1. intermetallic Pd4Au3 (Immm, orthorhombic), F interstitial (F_i): r2SCAN F binding energy (one added atom) -0.60 eV, relaxation volume Ω_rel of an interstitial fluorine atom 16.6 Å3, net cell magnetic moment change ΔM for one added F atom 0.00 μB
2. magnesium indium nitride (Mg6In2N) (P4/mmm, tetragonal), F interstitial (F_i): PBEsol F binding energy (one added atom) 3.99 eV, relaxation volume Ω_rel of an interstitial fluorine atom 3.8 Å3, net cell magnetic moment change ΔM for one added F atom 0.00 μB